Simulation summary

Calculations on SrZr4Se8 (R-3m, no. 166) with r²SCAN+rVV10 yield a mass per unit volume of 5.00 g/cm³, an energy relative to competing phases of 8 meV/atom, a cohesive energy of the solid of 5.35 eV/atom and a total density of states (TDOS) at EF of 0.36 per eV per atom. Calculations on MoBeB (P6_3/mmc, no. 194) with r2SCAN yield a mass per unit volume of 6.92 g/cm³, an energy relative to competing phases of -18 meV/atom, a cohesive energy of the solid of 5.62 eV/atom and a total density of states (TDOS) at EF of 0.29 per eV per atom. Calculations on ScTi2Zn6 (P6/mmm, no. 191) with r2SCAN yield a mass per unit volume of 6.330 g/cm³, an average nearest-neighbor distance of 2.559 angstrom, a unit-cell edge length a of 7.375 angstrom, a c of 2.968 angstrom and an average distance from the Ti site to its 14 nearest neighbors of 2.875 angstrom. With r²SCAN+rVV10, we obtain for glassy Ta2O5-Ga2O3 (37 mol% Ga2O3, balance Ta2O5) (remark: a learned potential made the glass) a dens. of 6.74 g/cm³. With r²SCAN+rVV10, we obtain for glassy Ta2O5-HfO2-La2O3 (31.9 mol% HfO2 and 5 mol% La2O3, balance Ta2O5) (remark: a learned potential made the glass) a mass density ρm of 7.706 g/cm³, an elastic modulus of 86.562 GPa, an average coordination number of the cations of 5.775, an average bond length of 2.028 angstrom and a per-atom formation energy of -3.186 eV/atom. Calculations on Ti4RuZn3 (P4/mmm, no. 123) with r2SCAN yield a mass per unit volume of 6.75 g/cm³. Calculations on Hg2SiSe4 (I-4, no. 82) with r²SCAN+rVV10 yield a mass per unit volume of 6.85 g/cm³, an energy relative to competing phases of -9 meV/atom and a cohesive energy of the solid of 2.81 eV/atom. Calculations on Cu4OI2 (C2/m, no. 12) with r²SCAN+rVV10 yield a mass per unit volume of 5.53 g/cm³, an energy relative to competing phases of 181 meV/atom and a cohesive energy of the solid of 3.34 eV/atom. Calculations on Nb3IrB4 (Pmmm, no. 47) with r2SCAN yield a mass per unit volume of 9.74 g/cm³, an energy relative to competing phases of 52 meV/atom, a cohesive energy of the solid of 7.14 eV/atom and a total density of states (TDOS) at EF of 0.49 per eV per atom. Calculations on FeCoNi2 (F-43m, no. 216) with r2SCAN yield a mass per unit volume of 8.76 g/cm³, an energy relative to competing phases of 105 meV/atom, a cohesive energy of the solid of 4.70 eV/atom and a total density of states (TDOS) at EF of 1.03 per eV per atom. Calculations on glassy Se63Sb32Ge5 with r²SCAN+rVV10 (remark: a learned potential made the glass) yield a dens. of 5.07 g/cm³. Calculations on ZnV4Se8 (F-43m, no. 216) with r2SCAN yield a mass per unit volume of 5.54 g/cm³, an energy relative to competing phases of -16 meV/atom and a cohesive energy of the solid of 4.04 eV/atom. Calculations on glassy Se44As22Te19Ge15 with r²SCAN+rVV10 (remark: a learned potential made the glass) yield a mass density ρm of 4.590 g/cm³, an elastic modulus of 14.996 GPa, an average atomic coordination of 2.537, an average bond length of 2.476 angstrom and a per-atom formation energy of -0.061 eV/atom. Calculations on TiTa5Mo4 (P4/mmm, no. 123) with r2SCAN yield a mass per unit volume of 13.2 g/cm³. Calculations on Sn4GeS6 (Cc, no. 9) with r²SCAN+rVV10 (remark: elastically unstable) yield a mass per unit volume of 4.00 g/cm³. With r2SCAN, we obtain for V7N9 (P-31m, no. 162) a mass per unit volume of 5.39 g/cm³, an energy relative to competing phases of 166 meV/atom, a cohesive energy of the solid of 5.76 eV/atom and a total density of states (TDOS) at EF of 0.29 per eV per atom. With r²SCAN+rVV10, we obtain for Na2Ba3(CN2)4 (P21/c) a mass per unit volume of 3.97 g/cm³, an energy relative to competing phases of -20 meV/atom and a cohesive energy of the solid of 5.50 eV/atom. With r²SCAN+rVV10, we obtain for glassy As0.2Sb0.2Se0.6 (remark: a learned potential made the glass) a dens. of 4.85 g/cm³. With r2SCAN, we obtain for ordered Zn0.25Cd0.75ZrBi (I4mm, no. 107) a mass per unit volume of 8.990 g/cm³, an average nearest-neighbor distance of 2.981 angstrom, a unit-cell edge length a of 6.375 angstrom, a c of 14.57 angstrom and an average distance from the Cd site to its 9 nearest neighbors of 3.129 angstrom. With r2SCAN, we obtain for YSn (Cmcm, no. 63) a mass per unit volume of 6.259 g/cm³, an average nearest-neighbor distance of 3.063 angstrom, a unit-cell edge length a of 4.497 angstrom, a unit-cell parameter b of 11.42 angstrom, a c of 4.289 angstrom and an average distance d_avg from Sn to the 9 nearest atoms of 3.178 angstrom. Calculations on K3Sc4Te8 (R-3m) with r²SCAN+rVV10 yield a mass per unit volume of 4.39 g/cm³, an energy relative to competing phases of 26 meV/atom, a cohesive energy of the solid of 4.05 eV/atom and a total density of states (TDOS) at EF of 0.16 per eV per atom. Calculations on ordered W0.875Mo0.125 (R-3m, no. 166) with r2SCAN yield a mass per unit volume of 18.08 g/cm³, an energy relative to competing phases of -1 meV/atom, a cohesive energy of the solid of 7.68 eV/atom and a total density of states (TDOS) at EF of 0.37 per eV per atom. With r²SCAN+rVV10, we obtain for MgSc2Te4 (Fd-3m, no. 227) a mass per unit volume of 4.74 g/cm³, an energy relative to competing phases of 8 meV/atom and a cohesive energy of the solid of 4.21 eV/atom. With r2SCAN, we obtain for CaThNb2O8 (I-4, no. 82) a mass per unit volume of 6.17 g/cm³ and a cohesive energy of the solid of 7.03 eV/atom. In experiments on CaThNb2O8 (monoclinic, C2/c), the density is 6.18 g/cm³ (powder).